First-principles data

PBEsol gives a Zn dopant on an Al site (site 1 of 2) in Al3Sc9O2 (P-3m1) (1 out of 6) a density of states within about 0.4 eV of the Fermi energy of 0.824 states/eV per atom.
PBEsol predicts that B2 CoSi has a density of states within about 0.2 eV of the Fermi energy of 0.903 states/eV per atom, a Fermi-surface average of vF of 2.575 10⁵ m/s, a near-EF spin polarization of -53.08 % and a largest local magnetic moment (spin contribution) of 0.476 μB.
r²SCAN gives BiSrSbO6 (P-31c) a frequency ω of the strongest infrared-active mode of 482 cm-1, an absolute infrared intensity of the most intense band of 2595 km/mol, a total IR intensity of 5308 km/mol and a highest infrared-active longitudinal optical mode frequency of 649 cm-1.
r2SCAN+rVV10 gives PdS2 in bilayer form (remark: this method failed a lab check: work of separation) a work of separation W_sep of 0.407 J m⁻².